Computed values

At the r2SCAN+U+rVV10 shifted to the HSE06 gap level, V₃SnCl₈ [R3̄m, no. 166] shows a refractive index extrapolated to infinite wavelength of 1.95, an optical permittivity ε_opt of 3.79, an optical constant n at 589 nm of 2.00, a double refraction at long wavelengths of 0.093, a refractive-index anisotropy at 589 nm of 0.102 and an Abbe number of 24. At the r2SCAN+rVV10 level, amorphous Sn₀.₆₃Zn₀.₂₆In₀.₁₁Ox (remark: a learned potential made the glass) shows a specific mass of 6.47 g/cm3. At the r2SCAN+rVV10 level, C₁₀H₁₂N₄O₅ [P1̄, no. 2] shows a distance to the convex hull of 159 meV/atom, a cohesive energy of the solid of 4.90 eV per atom and a volumetric mass density of 1.69 g/cm3. According to r2SCAN, CuZnS2 [R3m] has a magnitude of the Zn quadrupole coupling constant of 2.41 MHz and a Zn NQR frequency ν_NQR (highest line) of 0.723 MHz. At the r2SCAN+U level, a neutral O vacancy in SrNiP2O7 [P21/c] (site 4e at 0.32 0.12 0.55, O-rich) shows a ΔM_tot of 0.0 μB. According to HSE06, Sr3In2P4 [C2/c] has a computed energy band gap of 1.8 eV. At the rVV10 level, C₂H₆S₆ [P2₁/c, no. 14] shows an enthalpy of formation of 0.0 eV per atom. At the r2SCAN with HSE06 band edges level, N on P's site in MnP4 [Cc] (site 4a at 0.29 0.06 0.52) shows a free-to-bound emission linewidth at 300 K (hole capture in charge state -1) of 0.35 eV. According to r2SCAN, the (010) Rh₅Ge₃ surface [Pbam, no. 55] (half a layer of RhGe termination above Rh) has an isotropic part of the surface stress tensor (positive for tension) of 2.1 N/m. At the r2SCAN + SOC level, La2Ni9In [Cmmm] shows a mL(La) with spins along the c direction of -0.003 μB. According to r2SCAN, MgSc2HfO6 [R-3] has a softest optical mode frequency at q = 0 (negative if unstable) of 133.9 1/cm, an orientation-averaged phonon thermal conductivity at 300 K of 9.286 W/m·K, an in-plane (⊥ c) lattice thermal conductivity at 300 K of 11.23 W/m·K, a lattice thermal conductivity κL along c at 300 K of 5.389 W/m·K and a mean κ_lat of the monoisotopic crystal at T = 300 K of 9.322 W/m·K. According to HSE06 + SOC, the In₀.₁₈₇₅Ga₀.₈₁₂₅As₀.₃₁₂₅Sb₀.₆₈₇₅/AlSb interface on a (001) InAs substrate has a conduction band step from the first layer to the second layer of 0.746 eV, a valence band step from the second layer to the first layer of 0.333 eV, a computed Eg(first layer) of 0.340 eV and a computed Eg(second layer) of 1.42 eV. According to r2SCAN+rVV10 with HSE06 band edges, the Cmce KO(110)/I4̄2d CuInSe₂(110) interface has a valence band step from the substrate to the film of -0.183 eV and a conduction band step from the substrate to the film of 3.31 eV. At the r2SCAN level, ordered Zr₀.₅Ti₀.₅Ga [P4/mmm, no. 123] shows an average QTAIM charge of Zr of 1.00 e, an average QTAIM charge of Ti of 0.96 e and an average QTAIM charge of Ga of -0.98 e. According to r2SCAN+U, MnMgP₂O₇ [P2₁/c, no. 14] has an average electron effective mass of 0.50 m_0. At the MACE-MPA-0 (machine-learned potential) level, W₃S₈O [Cmmm, no. 65] (pressure: 4 GPa) (remark: without LO-TO splitting) shows a highest Γ-point phonon frequency of 481 1/cm. At the HSE06 level, a Ti atom occupying a Si site (TiSi) in amorphous O-Hf-Si (16.7 at.% Hf and 16.7 at.% Si, balance O) (remark: this method missed its lab check; a learned potential made the glass; often inside a band) shows a SD of vertical charge transition level from E_VBM across defect sites (q: 0 → -1) of 0.33 eV. At the r2SCAN level, La3Pt2B2N3 [I4/mmm] shows a density of states at the Fermi level with spin-orbit coupling of 0.22 per eV per atom and a cohesive energy per atom with spin-orbit coupling (SOC) of 6.17 eV per atom. At the r2SCAN, against HSE06's band edges level, the H interstitial (Hᵢ) in OsSe₂ [Pnnm, no. 58] shows an E_f(H_i⁺, EF = E_VBM) of 0.95 eV. At the r2SCAN+U shifted to the HSE06 gap level, Cu₃Fe₄P₆O₂₄ [P1̄, no. 2] shows a direct absorption onset at α = 1 μm⁻¹ of 3.70 eV, a computed absorption threshold measured from the band-gap energy of 0.17 eV, a direct absorption onset at α = 10 μm⁻¹ of 4.78 eV, an α_direct at λ = 589 nm of 0.00 per μm and a theoretical maximum power conversion efficiency of a 0.5 μm thick solar cell from direct absorption of 0.3 %. According to r2SCAN, CuRhCoGe [F4̄3m, no. 216] has a largest sphere-integrated spin magnetic moment of 1.45 μB. At the r2SCAN+rVV10 level, MnK₂Se₂S [P1̄, no. 2] shows a distance to the convex hull of 115 meV/atom, a cohesive energy of the solid of 3.34 eV per atom and a volumetric mass density of 3.15 g/cm3. At the HSE06 + SOC level, electrons in the conduction band of thorianite (ThO₂) shows a peak relaxation-time-normalized power factor at 300 K of 95 ×10¹⁰ W/(m K² s), a peak relaxation-time-normalized power factor at 600 K of 140 ×10¹⁰ W/(m K² s) and a peak relaxation-time-normalized power factor at 900 K of 160 ×10¹⁰ W/(m K² s). At the HSE06 level, C₁₆H₁₄N₂O₁₀ [P1̄, no. 2] shows a computed energy band gap of 2.9 eV.